First-principles data

CaLa2Sc (space group #166) by r2SCAN -> energy of cohesion 3.41 eV per atom, calculated density 4.27 g/cm³
Ba8Rh2Pd (space group #12) by r2SCAN -> energy of cohesion 3.09 eV per atom, calculated density 4.55 g/cm³